DFT results

r2SCAN+U predicts that Sr₂AlMoO₆(110) (I4/mmm) (top layer a half layer of Sr₂O₂, then AlMoO₄ and Sr₂O₂) has a surface energy of 1.5 J/m².
PBEsol predicts that hcp Ag (P63/mmc) (-2% biaxial strain in the (11-20) plane) has a density of states within about 0.2 eV of the Fermi level of 0.276 states/eV per atom, a mean Fermi velocity of 13.39 10⁵ m/s, an energy relative to the unstrained cell of 5.796 meV/atom and a mean in-plane stress, positive in tension of -2.750 GPa.
r2SCAN+D3(BJ) gives CaAs (F4̄3m) a density of states within about 0.2 eV of the Fermi level of 3.745 states/eV per atom and a mean Fermi velocity of 0.786 10⁵ m/s.
MACE-MPA-0 (machine-learned potential) gives Zr₃Ni₃Al₂Ga (Amm2) (remark: without LO-TO splitting) a top optical phonon of 296 cm⁻¹.
r2SCAN shifted to the HSE06 gap gives LaZn₃N₃ (P6₃/mmc) a refractive index at long wavelengths of 2.64, an electronic permittivity of 6.98, a refractive index at 589 nm of 2.88, a birefringence at long wavelengths of 0.055, a birefringence at 589 nm of 0.137 and an onset of direct absorption at 1 per μm of 1.92 eV.
r2SCAN predicts that ScMg₂Zr₂ (I4/mmm) has a resistivity times mean free path along worst axis of 85.5 ×10⁻¹⁶ Ω m².
r2SCAN gives MnPF (P1̄) a rms displacement at 298 K (F, a) of 0.101 Å, a rms displacement at 298 K (F, b) of 0.137 Å and a rms displacement at 298 K (F, c) of 0.121 Å.
r2SCAN+rVV10 gives Ba₃MgGa (Cmcm) a mean Bader charge (Ba) of 0.82 e, a mean Bader charge (Mg) of -0.81 e and a mean Bader charge (Ga) of -1.66 e.
r2SCAN+rVV10 predicts that Li2Sb4S7 (P-1) has a mean Bader charge (Li) of 0.91 e, a mean Bader charge (Sb) of 1.25 e and a mean Bader charge (S) of -0.97 e.
r2SCAN + SOC predicts that Y₃Co₄Ga₄ (I4̄3m) has an orbital moments (spins along [1 0 −1], Co) of 0.060 μB and an orbital moments (spins along [101], Co) of 0.061 μB.
r2SCAN gives Sr₄PtAu₃ (Pmm2) an interband ε2 (3 eV) of 9.2 and an interband ε2 (5 eV) of 4.3.
AMSET without the carriers' screening of phonons (r2SCAN's bands fitted to HSE06's, with spin-orbit coupling) gives K3AsSe3 (P213) a share of polar phonons in the pure crystal's scattering of holes at 600 K of 97 %, a ratio of the best axis's peak power factor with holes at 600 K by AMSET to the worst axis's at that doping of 1.0, a peak power factor with holes at 600 K by AMSET along the best axis of 0.3 μW/(cm K²), a conductivity with 10¹⁹ holes per cm³ at 600 K by AMSET of 0.00 S/cm and a mobility with 10¹⁹ holes per cm³ at 600 K by AMSET of 0.0 cm²/(V s).